Computed values

the Zn2SnO4(101) [Imma] [spinel (111)]/InS(101) [Pnnm] interface was studied in r2SCAN+rVV10, where its work of interfacial separation equals 1.47 J m⁻², its closest atomic contact across the interface equals 2.26 Å and its dipole-induced potential shift at the interface equals -0.601 eV.